Within r2SCAN+rVV10, MnGeS$_3$ (space group P2$_1$/m, no. 11) (remark: the magnetic order is undecided) is found to have a magnetic moment of 3.4 μB per formula unit. KEuPSe4 (space group P21/m) was studied in r2SCAN+rVV10 (remark: in its own antiferromagnetic order), where its magnetic moment equals 0.00 μB per formula unit. Fe$_4$Te$_3$Se (space group C2, no. 5) was studied in r2SCAN+rVV10, where its magnetic moment equals 0.00 μB per formula unit. PbBeGeO$_4$ (space group Cm, no. 8) was studied in DFT (r2SCAN), where its magnetic moment equals 0.00 μB per formula unit. Within DFT (r2SCAN), FeRh$_2$Zn (space group Fm-3m, no. 225) is found to have a magnetic moment of 4.41 μB per formula unit. KSrCrF$_6$ (space group I-4, no. 82) was studied in r2SCAN+U (remark: the magnetic order is undecided), where its magnetic moment equals 3.00 μB per formula unit. Within DFT (r2SCAN), La6CrSn2S14 (space group P1) is found to have a magnetic moment of 0.00 μB per formula unit. MnCo$_2$InN (space group P4/mmm, no. 123) was studied in DFT (r2SCAN), where its magnetic moment equals 5.2 μB per formula unit. Sr2CoIrO6 (space group P-1) was studied in r2SCAN+U, where its magnetic moment equals 0.00 μB per formula unit. Within DFT (r2SCAN), Re4NiOs5 (space group Amm2) is found to have a magnetic moment of 0.00 μB per formula unit. K$_2$NaSmCl$_6$ (space group Fm-3m, no. 225) was studied in DFT (r2SCAN) (remark: another spin order may be lower), where its magnetic moment equals 5.0 μB per formula unit. ZrOs$_2$Si$_2$ (space group Pbca, no. 61) was studied in DFT (r2SCAN), where its magnetic moment equals 0.00 μB per formula unit. Within DFT (r2SCAN), La17Sn6ReO36 (space group P1) (remark: the magnetic order is undecided) is found to have a magnetic moment of 2.00 μB per formula unit. Hf$_2$TaVS$_4$Se$_4$ (space group C2/m, no. 12) was studied in vdW-DF (remark: another spin order may be lower), where its magnetic moment equals 1.93 μB per formula unit. Within r2SCAN+D4, GeSb$_3$AsTe$_4$ (space group P3m1, no. 156) is found to have a magnetic moment of 0.00 μB per formula unit. Within DFT (r2SCAN), ScSbS$_3$ (space group Pnma, no. 62) is found to have a magnetic moment of 0.00 μB per formula unit. Within r2SCAN+rVV10, AlV$_2$Se$_4$ (space group Fd-3m, no. 227) is found to have a magnetic moment of 0.00 μB per formula unit. Sc$_2$Pt$_2$SnTe (space group I-42d, no. 122) was studied in DFT-PBE, where its magnetic moment equals 0.00 μB per formula unit. NdCuSe$_2$ (space group P2$_1$/c, no. 14) was studied in DFT-PBE (remark: 4f moments left out), where its magnetic moment equals 0.00 μB per formula unit. BaSr$_{11}$Fe$_8$O$_{24}$ (space group Cm, no. 8) was studied in r2SCAN+U, where its magnetic moment equals 0.00 μB per formula unit. Within DFT-PBEsol, PuOs$_2$Sn$_2$ (space group I4/mmm, no. 139) (remark: another spin order may be lower) is found to have a magnetic moment of 5.26 μB per formula unit. CrVW$_2$O$_8$ (space group C2/m, no. 12) was studied in r2SCAN+U, where its magnetic moment equals 7.00 μB per formula unit. Within r2SCAN+rVV10, LiBa$_4$BiTe$_3$ (space group Pnma, no. 62) is found to have a magnetic moment of 0.00 μB per formula unit. strontium metatantalate (space group P-31m, no. 162) was studied in HSEsol, where its magnetic moment equals 0.00 μB per formula unit.